Computed values

Ca3La3(BO3)5 (P63mc); r2SCAN; isochoric molar heat capacity at 50 K 62 J/(mol K); isochoric molar heat capacity at 100 K 190 J/(mol K); isochoric molar heat capacity at 200 K 348 J/(mol K); isochoric molar heat capacity at 298 K 434 J/(mol K); isochoric molar heat capacity at 600 K 559 J/(mol K); isochoric molar heat capacity at 1000 K 611 J/(mol K)
CrTe2F (R-3m); r2SCAN+rVV10; distance to the convex hull 596 meV/atom; crystal binding energy relative to isolated atoms 3.05 eV atom⁻¹; total density of states (TDOS) at EF 0.40 per eV per atom; bare electronic specific heat coefficient γ 3.76 mJ/(mol K²); crystallographic density Dx 5.21 g/cm^3; formation energy per atom including spin-orbit coupling -0.641 eV atom⁻¹
Sc4Sb3Te (Pm-3m); r2SCAN+rVV10, quasi-harmonic to first order, at constant pressure, with the electrons' part, if any; constant-pressure heat capacity Cp at 300 K computed with the r2SCAN functional 194.4 J/(mol K)
Mn2Ga (Pnma); r2SCAN; distance to the convex hull 25 meV/atom; crystal binding energy relative to isolated atoms 3.27 eV atom⁻¹; total density of states (TDOS) at EF 0.58 per eV per atom; bare electronic specific heat coefficient γ 4.14 mJ/(mol K²); crystallographic density Dx 6.90 g/cm^3; vs expt.: Mn2Ga (tetragonal DO22, I4/mmm): Sommerfeld coefficient = 15.99 mJ/(mol K²) (polycrystal, fit below 5 K; sample contains unknown impurity, low-temperature specific heat)
AlIn5N6 (R3); r2SCAN; lowest optical phonon frequency at Γ (imaginary shown as negative) 92.98 cm^-1; orientation-averaged linear thermal expansion coefficient αL(300 K) 3.615 ppm/°C; Gruneisen gamma at 300 K 0.756; Cp (300 K) 226.1 J/(mol K); S_298.15 242.8 J/(mol K)
Co62Zr17Fe14Ni7 metallic glass; r2SCAN (remark: a learned potential made the glass); vibrational entropy at 300 K 3.81 k_B per atom; zero-point energy 33.6 meV/atom
Ru2RhGa3 (P4/mmm); r2SCAN; distance to the convex hull 9 meV/atom; crystal binding energy relative to isolated atoms 4.91 eV atom⁻¹; total density of states (TDOS) at EF 0.60 per eV per atom; bare electronic specific heat coefficient γ 8.46 mJ/(mol K²); crystallographic density Dx 10.56 g/cm^3
Sc4Sn2N (I4/mmm); r2SCAN; distance to the convex hull 5 meV/atom; crystal binding energy relative to isolated atoms 5.07 eV atom⁻¹; total density of states (TDOS) at EF 0.75 per eV per atom; bare electronic specific heat coefficient γ 12.32 mJ/(mol K²); crystallographic density Dx 5.01 g/cm^3; formation energy per atom including spin-orbit coupling -1.151 eV atom⁻¹